* Bi2CuMnO6 (C2): HSE06 max. abs. magnetic moment per Mn atom (within atomic spheres) 2.68 μB, max. abs. magnetic moment per Cu atom (within atomic spheres) 0.73 μB
* NaCuTe (P4/nmm), holes: HSE06 with spin–orbit coupling absolute Seebeck coefficient S(T = 300 K) at doping level N = 1e+18 cm⁻³ 394 μV/K, absolute Seebeck coefficient S(T = 300 K) at doping level N = 1e+19 cm⁻³ 213 μV/K, absolute Seebeck coefficient S(T = 300 K) at doping level N = 1e+20 cm⁻³ 102 μV/K, absolute Seebeck coefficient S(T = 300 K) at doping level N = 1e+21 cm⁻³ 43 μV/K
* τ7-Fe2Al3Si3, neutral aluminum vacancy, site 4e at 0.49 0.05 0.17, Al-rich: r²SCAN (remark: ends as Si on Al's site beside a vacancy of Si) E_f (unrelaxed) 2.13 eV, change in total magnetic moment 0.0 μB
* La6CoSn2 (P-62m): PBEsol (remark: without LO-TO splitting) highest Γ-point phonon frequency 135 cm-1
* LiClF (P-1): r2SCAN+rVV10 Vzz(Li) 0.27 ×10²¹ V/m², Li-site field-gradient asymmetry parameter 0.10, abs(CQ) for Li 0.265 MHz, max. NQR freq. (Li) 0.133 MHz, Vzz(Cl) 54.0 ×10²¹ V/m², Cl-site field-gradient asymmetry parameter 0.02
* EuFe2P2 (I4/mmm): r²SCAN number of electrons in occupied 5d states per Eu atom 1.8, number of electrons in occupied 4f states per Eu atom 6.8, band center ε_4f − EF of occupied Eu states -0.32 eV, number of electrons in occupied 3d states per Fe atom 6.8, band center ε_3d − EF of occupied Fe states -2.63 eV, number of electrons in occupied 3p states per P atom 3.8
* Sb3O4F (Cc): r2SCAN shifted to the HSE06 gap index of refraction along b at a wavelength of 589 nm 2.04, n (λ = 589 nm, E at 3° to a) 2.08, refractive index at 589 nm for light polarized nearly perpendicular to the ab plane 2.17
* NaGeSbO5 (C2/c), at 600 K: r²SCAN a-axis lattice thermal conductivity of a single 100 nm grain 1.8 W/(m K), κL ∥ b (within one 100 nm grain) 1.6 W/(m K), lattice thermal conductivity κL of an individual 100 nm crystallite along the c axis 1.9 W/(m K)